## intermetallic MoTaW₂ (space group P4/mmm)
EAM (force field) results
remark: without LO-TO splitting
top optical phonon: 233 cm-1